When MgCd3O4 (P-43m) is calculated with HSE06, the volume is 15 Å³ per atom.

We ran r2SCAN on lutetium sulfide (R-3c) and found that its lattice thermal conductivity along a at 300 K by the Boltzmann equation in r2SCAN is 5.96 W/(m K), its lattice thermal conductivity along b at 300 K by the Boltzmann equation in r2SCAN is 5.96 W/(m K), its lattice thermal conductivity along c at 300 K by the Boltzmann equation in r2SCAN is 7.71 W/(m K), its free path beyond which half of the heat is carried at 300 K by the Boltzmann equation in r2SCAN is 115.4 nm, its mean lattice thermal conductivity with one isotope of each element at 300 K by the Boltzmann equation in r2SCAN is 6.55 W/(m K) and its share of the heat-carrying phonons' scattering that is by four-phonon collisions at 300 K by the Boltzmann equation in r2SCAN is 5.6 %.

When La2Te (I4/mmm) is calculated with r2SCAN+rVV10, the elastic constant (C11) is 90.0 GPa, the elastic constant (C12) is 50.6 GPa, the elastic constant (C13) is 36.3 GPa, the elastic constant (C33) is 98.4 GPa, the elastic constant (C44) is 23.7 GPa and the elastic constant (C66) is 52.2 GPa.

When CaCuIrO5 (P-1) is calculated with r2SCAN+U, the net magnetic moment is 0.0 μB per atom.

We ran PET-OMat-S (machine-learned potential) on Ti2Fe2Ir4CoNi3Ga4 (Fmm2) and found that its bulk modulus is 176 GPa.

When nickel disilicide (I4/mcm) (with the lattice vectors of NiAl2) is calculated with r2SCAN+rVV10, the density of states within about 0.2 eV of the Fermi level is 0.372 states/eV per atom.

We ran HSE06 on Mg2Zn4Se4STe (P1) and found that its formation energy is -1.0 eV per atom.

When Nb2Pd (P4/nmm) is calculated with r2SCAN, the density of states within about 0.2 eV of the Fermi level is 0.787 states/eV per atom, the Drude plasma energy (mean over directions) is 4.928 eV, the Drude plasma energy (in the basal plane) is 5.330 eV, the Drude plasma energy (along c) is 4.006 eV, the resistivity times mean free path, ρλ (mean over directions) is 9.992 10⁻¹⁶ Ω m² and the resistivity times mean free path, ρλ (in the basal plane) is 8.452 10⁻¹⁶ Ω m².

We ran r2SCAN on Y3Ir2Sn4 (C2/m) and found that its states at the Fermi level per eV per atom of its element (Y 4d) is 0.57, its states at the Fermi level per eV per atom of its element (Ir 5d) is 0.42, its states at the Fermi level per eV per atom of its element (Sn 5s) is 0.020 and its states at the Fermi level per eV per atom of its element (Sn 5p) is 0.21.

When the (11-1) surface of Cs3PuO4(OH)2·3H2O (C2/c) (ending in H over 2 Cs) is calculated with r2SCAN, the surface energy is 0.2 J/m².

We ran r2SCAN+rVV10 on the (310) face of Sc3PbC (Pm-3m) and found that its work function is 3.2 eV.

When a substitutional N impurity at the O site (NO) in YZnAsO (P4/nmm) is calculated with HSE06, the transition level above valence band (0/-1) is 0.00 eV and the transition level below conduction band (0/-1) is 1.79 eV.

When Ag6ThBr12 (R-3) is calculated with r2SCAN+rVV10, the field gradient Vzz (Ag) is 3.93 ×10²¹ V/m², the field gradient's asymmetry (Ag) is 0.41, the field gradient Vzz (Th) is -4.19 ×10²¹ V/m², the field gradient's asymmetry (Th) is 0.00, the quadrupole coupling size (Th) is 315 MHz and the highest NQR line (Th) is 94.5 MHz.

When RbCrUO6(OH)·H2O (P21/c) is calculated with r2SCAN, the elastic constant (C11) is 22.3 GPa, the elastic constant (C12) is 15.2 GPa, the elastic constant (C13) is 12.9 GPa, the elastic constant (C22) is 38.7 GPa, the elastic constant (C23) is 11.7 GPa and the elastic constant (C33) is 42.5 GPa.

We ran r2SCAN on CaRuO4 (P-1) and found that its largest atomic moment is 0.80 μB, its magnetisation is 0.00 T and its lead of parallel spins over the best other order is -17 meV per magnetic atom.

When Pb2Bi2Te2Se3 (P-3m1) is calculated with HSE06+D3, the calculated least direct gap is 0.48 eV, the density is 8.31 g/cm³ and the energy above competing phases is 0 meV/atom.

We ran r2SCAN+rVV10 on ML α-In2Se3 (tetrahedral In down) supported on TiS2 and found that its unrelaxed work of separation is 0.244 J/m², its spacing is 3.32 Å, its work function of the contact is 5.92 eV and its change of vacuum level on adding the sheet is 0.729 eV.

We ran r2SCAN+rVV10 on a-ZrHfTaOx (Zr:Hf:Ta = 44:37:19) (remark: a learned potential made the glass) and found that its mean Born charge (Hf) is 5.11 e, its mean Born charge (O) is -2.54 e, its mean Born charge (Ta) is 5.86 e and its mean Born charge (Zr) is 5.24 e.

We ran r2SCAN on SrCaSc2O5 (P4/mmm) and found that its formation energy is -3.4 eV per atom.

We ran HSE06 + SOC on free carriers (electrons) in Li2La2Si3 (Cmcm) and found that its Seebeck coefficient at 900 K (doping 1e+18 per cm³) is -12 μV/K, its Seebeck coefficient at 900 K (doping 1e+19 per cm³) is -13 μV/K, its Seebeck coefficient at 900 K (doping 1e+20 per cm³) is -19 μV/K and its Seebeck coefficient at 900 K (doping 1e+21 per cm³) is -42 μV/K.

We ran r2SCAN+U on orthorhombic La2CoO4 and found that its quadrupole coupling size (Co) is 107 MHz and its highest NQR line (Co) is 22.8 MHz.

We ran r2SCAN+rVV10 on FrCmTe4 (P4/nbm) and found that its energy above hull is 0.0 meV/atom, its density is 7.09 g/cm³, its net moment is 0.00 μB per formula unit and its formation energy with spin-orbit coupling is -1.050 eV/atom.

We ran r2SCAN on K2SbB3O8 (P21/c) and found that its energy above hull is 0.0 meV/atom, its cohesive energy is 5.57 eV/atom, its density is 3.42 g/cm³ and its formation energy with spin-orbit coupling is -2.316 eV/atom.

When PtSi (101) on a PbBr2 (001) substrate is calculated with r2SCAN+rVV10, the shortest distance across is 2.48 Å and the interface dipole is 0.368 eV.

We ran PET-OMAD-S+D3(BJ) (machine-learned potential) on In2Ga2AlP5 (Imm2) and found that its formation energy is -0.3 eV per atom.

When Cs2Ni3S4 (P63/mmc) is calculated with r2SCAN + SOC (remark: The undoped crystal's own electrons and holes change the coefficient by 10 μV/K or more up to 10¹⁹ per cm³ at 900 K, and the second set's often at heavier doping and lower temperature too. Those values, of which some even have their sign reversed, hang on the gap, and on giving electrons and holes the same relaxation time. r2SCAN usually makes a gap too narrow), the undoped conductivity over relaxation time (600 K) is 0.00049 ×10¹⁸ per Ω m s and the undoped conductivity over relaxation time (900 K) is 0.026 ×10¹⁸ per Ω m s.

We ran r2SCAN+rVV10 on Ir (100) on a Sc2C (10-10) substrate, fit 3 and found that its work of separation is 4.72 J/m², its shortest distance across is 2.07 Å and its contact potential is 2.82 eV.

We ran r2SCAN on Sr2Rh2Ga3 (C2/m) and found that its electrons per atom (filled shells, Rh 4d) is 8.6, its band centre from the Fermi level (filled shells, Rh 4d) is -2.32 eV, its electrons per atom (filled shells, Ga 4s) is 1.3, its band centre from the Fermi level (filled shells, Ga 4s) is -6.48 eV, its electrons per atom (filled shells, Ga 4p) is 2.3 and its band centre from the Fermi level (filled shells, Ga 4p) is -2.74 eV.

We ran HSE12s on Co3Ge (Pm-3m) and found that its net magnetic moment is 1.3 μB per atom.

We ran r2SCAN+U on Ag2CoPdF6 (P-1) and found that its formation energy is -1.6 eV per atom.

When PbZn3Se2STe (Cm) is calculated with TPSSh, the calculated smallest direct gap is 2.305 eV.

When a 2D slab of titanium ditelluride (P63mc) (thickness of 2 layers) is calculated with LDA (VWN), the density of states within about 0.2 eV of the Fermi level is 0.502 states/eV per atom.